Q: What does r2SCAN with HSE06 band edges give for an interstitial hydrogen atom in Ag3BiCd2O6 (#12) (Δμ from equilibrium with the host's decomposition products) (remark: further charges may be stable)?
A: The formation energy with Fermi level in mid gap is 0.33 eV.

Task: estimate the r2SCAN with HSE06 band edges result for a barium-on-silver antisite defect in BaAg2MgV2O8 (#147) (Δμ from equilibrium with the host's decomposition products) (remark: further charges may be stable).
Answer: formation energy with Fermi level in mid gap 2.42 eV

Task: estimate the r2SCAN+rVV10 with HSE06 band edges result for N vacancy in h-BN (P63/mmc) (in the growth that favours it most).
Answer: formation energy with Fermi level in mid gap 4.82 eV

Q: What does r2SCAN with HSE06 band edges give for an aluminum-for-germanium substitution in KGeH3 (potassium germyl) (#11) (Δμ from equilibrium with the host's decomposition products)?
A: The formation energy with Fermi level in mid gap is 0.98 eV.

Task: estimate the r2SCAN with HSE06 band edges result for Ge on B's site in calcite-type InBO3 (R-3c) (in the growth that favours it most).
Answer: formation energy with Fermi level in mid gap 0.87 eV

Task: estimate the r2SCAN+rVV10 with HSE06 band edges result for interstitial K in KCdSb (P4/nmm) (in the growth that favours it most).
Answer: formation energy with Fermi level in mid gap 1.10 eV

Q: What does r2SCAN with HSE06 band edges give for a phosphorus-for-silicon substitution in Al2Si2O7 (#15) (in the growth environment that most promotes this defect)?
A: The formation energy with Fermi level in mid gap is 0.50 eV.

Task: estimate the r2SCAN+rVV10 with HSE06 band edges result for a sulfur-for-selenium substitution in 2H-tungsten diselenide (#194) (in the growth environment that most promotes this defect).
Answer: formation energy with Fermi level in mid gap 0.04 eV

Q: What does r2SCAN+rVV10 with HSE06 band edges give for Br on S's site in 2H-MoS2 (P63/mmc) (in the growth that favours it most)?
A: The formation energy with Fermi level in mid gap is 1.33 eV.

Task: estimate the r2SCAN with HSE06 band edges result for an arsenic-for-silicon substitution in α-silicon nitride (#159) (6c position, (x, y, z) = (0.08, 0.51, 0), growth chemical potentials minimizing the defect's E_form) (remark: further charges may be stable).
Answer: formation energy with Fermi level in mid gap 3.94 eV

Task: estimate the r2SCAN+rVV10 with HSE06 band edges result for a sulfur-for-oxygen substitution in ZnC6H2O4N2·2H2O (#2) (2i site at (0.34, 0.63, 0.32), in equilibrium with the host's decomposition products).
Answer: formation energy with Fermi level in mid gap 1.14 eV

Q: What does r2SCAN with HSE06 band edges give for a missing selenium atom in ordered ZnSe0.5S0.5 (#156) (in the growth environment that most promotes this defect)?
A: The formation energy with Fermi level in mid gap is 1.75 eV.

Q: What does r2SCAN+rVV10 with HSE06 band edges give for a fluorine-for-selenium substitution in Ag2SnSe2S (#36) (in the growth environment that most promotes this defect)?
A: The formation energy with Fermi level in mid gap is 0.99 eV.

Q: What does r2SCAN with HSE06 band edges give for a nitrogen-for-oxygen substitution in SrBiO2Br (#63) (in the growth environment that most promotes this defect)?
A: The formation energy with Fermi level in mid gap is 2.98 eV.

Task: estimate the r2SCAN+rVV10 with HSE06 band edges result for Se on As's site in Ga5As3Se3 (Pmm2) (site 2g at 0 0.17 0.76, in the growth that favours it most).
Answer: formation energy with Fermi level in mid gap 0.61 eV

Task: estimate the r2SCAN with HSE06 band edges result for a lithium-for-magnesium substitution in Ba2MgMoO6 (#225) (in the growth environment that most promotes this defect).
Answer: formation energy with Fermi level in mid gap -0.11 eV

Q: What does r2SCAN+rVV10 with HSE06 band edges give for a tin-for-indium substitution in ordered InAs0.875P0.125 (#216) (Wyckoff 16e, fractional coordinates (0.13, 0.13, 0.13), defect formation energy minimized over allowed chemical potentials) (remark: further charges may be stable)?
A: The formation energy with Fermi level in mid gap is -0.29 eV.

Task: estimate the r2SCAN with HSE06 band edges result for N on Ga's site in InGaN2 (I-42d) (in equilibrium with the phases into which the crystal would decompose).
Answer: formation energy with Fermi level in mid gap 5.80 eV

Task: estimate the r2SCAN with HSE06 band edges result for an aluminum-for-zinc substitution in AgZnVO4 (#82) (Δμ from equilibrium with the host's decomposition products) (remark: further charges may be stable).
Answer: formation energy with Fermi level in mid gap 0.92 eV

Q: What does r2SCAN with HSE06 band edges give for an aluminum-on-sodium antisite defect in orthorhombic carnegieite NaAlSiO4 (Wyckoff site 4a, (x, y, z) = (0.02, 0.05, 0), atomic chemical potentials minimizing the defect formation energy) (remark: further charges may be stable)?
A: The formation energy with Fermi level in mid gap is 1.83 eV.

Task: estimate the r2SCAN+rVV10 with HSE06 band edges result for a lithium-for-magnesium substitution in Cu2MgGeTe4 (#121) (in the growth environment that most promotes this defect).
Answer: formation energy with Fermi level in mid gap -0.02 eV

Task: estimate the r2SCAN+rVV10 with HSE06 band edges result for Br on Te's site in BaCaTe4 (P4/nbm) (in the growth that favours it most).
Answer: formation energy with Fermi level in mid gap 0.90 eV

Q: What does r2SCAN with HSE06 band edges give for a zirconium-for-yttrium substitution in Y3ScO6 (#206) (in the growth environment that most promotes this defect)?
A: The formation energy with Fermi level in mid gap is -1.68 eV.

Q: What does r2SCAN with HSE06 band edges give for the sulfur self-interstitial in ordered CaSe0.2S0.8 (#12) (in the growth environment that most promotes this defect)?
A: The formation energy with Fermi level in mid gap is 2.24 eV.